First-principles data

With DFT-PBEsol, we obtain for Ga4Al4P3As5 [No. 6] a volume of the conventional unit cell (16 atoms) of 348.5 Å³.